Q: What does GGA-PBEsol give for Sr3CaAg2Sb2 (P-4m2)?
A: The enthalpy of formation is -0.69 eV atom⁻¹.

Q: What does r2SCAN+rVV10 give for hexagonal La5Bi3Br (P63/mcm)?
A: The electron occupation of the 6p subshell per bismuth atom is 3.5, the E_F-referenced center of mass of the occupied Bi 6p partial DOS is -2.52 eV, the electron occupation of the 4p subshell per bromine atom is 5.2 and the E_F-referenced center of mass of the occupied Br 4p partial DOS is -6.27 eV.

Q: What does PET-OMat-S (machine-learned potential) give for rhombohedral Al3B2As5 (R3m) (-2.4% biaxial strain in the (10-10) plane)?
A: The E_strained − E_unstrained is 13.24 meV per atom and the direction-averaged in-plane stress σ_ip (positive for tension) is -4.574 GPa.

Q: What does r²SCAN give for monoclinic La3Co3Au (P21/m)?
A: The N(E_F) is 0.86 per eV per atom.

Q: What does r²SCAN give for tetragonal Ca4MgF10 (I4/m)?
A: The ⟨V_Bader⟩(Ca) is 11.1 Å³, the ⟨V_Bader⟩(Mg) is 5.2 Å³ and the ⟨V_Bader⟩(F) is 14.1 Å³.

Q: What does r²SCAN give for orthorhombic VIr2Pt (Ama2)?
A: The absorptive part of the interband relative permittivity at 0.5 eV is 81, the absorptive part of the interband relative permittivity at 0.75 eV is 69, the absorptive part of the interband relative permittivity at 1 eV is 48, the absorptive part of the interband relative permittivity at 1.25 eV is 41, the absorptive part of the interband relative permittivity at 1.5 eV is 43 and the absorptive part of the interband relative permittivity at 2 eV is 52.

Task: estimate the r²SCAN result for triclinic Cu2InRuO6 (P-1).
Answer: elastic constant C24 -11.3 GPa, elastic constant C25 -15.9 GPa, elastic constant C26 -12.3 GPa, elastic constant C34 -6.2 GPa, elastic constant C35 -16.3 GPa and elastic constant C36 -18.2 GPa

Task: estimate the r²SCAN result for trigonal KAlSe2O8 (P-3m1) (at 8 GPa) (remark: doubtful).
Answer: orientationally averaged effective hole mass (harmonic average) 2.661 m₀

Q: What does r2SCAN+rVV10 give for amorphous GeTeSe (atomic ratio Ge:Te:Se = 31:48:21) (remark: a learned potential made the glass)?
A: The high-frequency dielectric constant ε_∞ is 12.4 and the ε_s is 21.1.

Task: estimate the r2SCAN+DMFT at 600 K with a fixed double counting result for hexagonal TiMnGe (P-62m) (double counting: fixed, bands: r2scan, kelvin: 600) (remark: with mostly assumed scattering).
Answer: paramagnetic DMFT electronic thermal conductivity at 600 K 7.3 W/m-K

Q: What does r²SCAN give for monoclinic Sr8NiAu2 (C2/m) (remark: metallic, and in good metals electrons carry most of the heat)?
A: The ratio of bulk modulus to shear modulus is 2.42, the longitudinal wave speed c_L is 2.81 km/s, the transverse acoustic velocity is 1.45 km/s, the average sound velocity is 1.63 km/s, the Debye temp. is 140 K and the minimum lattice thermal conductivity is 0.27 W/m-K.

Task: estimate the r²SCAN result for monoclinic Mg2CrTaN4 (P2/m).
Answer: hole effective mass at 12° from the a axis 0.80 m₀, b-axis hole effective mass 2.0 m₀ and hole effective mass at 12° from the normal to the ab plane 2.2 m₀